Simulation summary

- Ba₇AgNb₁₆O₄₈ (barium silver niobium oxide) (Pm, #6): r2SCANh (remark: the magnetic order is undecided) magnetic moment 1.00 μB per formula unit
- intermetallic CeAuCd (P6̄2m, #189): r²SCAN (remark: the magnetic order is undecided) magnetic moment 1.21 μB per formula unit
- Mn₂CoB (manganese cobalt boride) (C2/m, #12): r²SCAN magnetic moment 0.00 μB per formula unit
- intermetallic Ca₂Pt₂In (C2/c, #15): r²SCAN magnetic moment 0.00 μB per formula unit
- Ti₃TaN (titanium tantalum nitride) (Pm3̄m, #221): r²SCAN magnetic moment 0.00 μB per formula unit
- intermetallic MnZn₂ (Pmn2₁, #31): BEEF-vdW magnetic moment 0.00 μB per formula unit
- Hg₄OF₂ (I4̄2d, #122): r2SCAN+rVV10 magnetic moment 0.00 μB per formula unit
- intermetallic NbVCo (Amm2, #38): r²SCAN magnetic moment 0.00 μB per formula unit
- La2NiScS5 (Cmc21): r²SCAN magnetic moment 0.00 μB per formula unit
- intermetallic Co₇CuNi₂ (P3m1, #156): r²SCAN (remark: another spin order may be lower) magnetic moment 13.91 μB per formula unit
- intermetallic La₂Ni₃Ga (P6₃/mmc, #194): r²SCAN (remark: the magnetic order is undecided) magnetic moment 0.30 μB per formula unit
- Sr2CrHfO6 (Fm-3m): PBEsol (remark: another spin order may be lower) magnetic moment 2.0 μB per formula unit
- Ti₇BeB₈C₂ (P3̄m1, #164): r²SCAN magnetic moment 0.00 μB per formula unit
- intermetallic Ir₃Sn₇ (Im3̄m, #229): PBE magnetic moment 0.00 μB per formula unit
- Ba2TbSbO6 (Fm-3m): r²SCAN (remark: other calculations of this phase find no net moment) magnetic moment 6.0 μB per formula unit
- KBa₃SrSiS₄ (I4̄, #82): r²SCAN magnetic moment 0.00 μB per formula unit
- CuCd(SeO₃)₂ (P2₁/c, #14): r2SCANh (remark: in its own antiferromagnetic order) magnetic moment 0.00 μB per formula unit
- Pd₅Te₄ (palladium telluride) (P3̄m1, #164): r2SCAN+rVV10 magnetic moment 0.00 μB per formula unit
- CuSnF6 (P-1): PBEsol+SOC (remark: other calculations of this phase find no net moment) magnetic moment 1.00 μB per formula unit
- NbGe (niobium germanide) (P2₁3, #198): r²SCAN magnetic moment 0.00 μB per formula unit
- CaMo2O4 (Fd-3m): r2SCAN+U magnetic moment 0.00 μB per formula unit
- intermetallic Fe₂Co (Cmmm, #65): HSE06 magnetic moment 7.62 μB per formula unit
- CdNi₂O₄ (cadmium nickel oxide) (I4₁/amd, #141): r2SCAN+U magnetic moment 2.00 μB per formula unit
- BaCa₂CoF₈ (barium calcium cobalt fluoride) (P2/m, #10): r2SCAN+U magnetic moment 0.00 μB per formula unit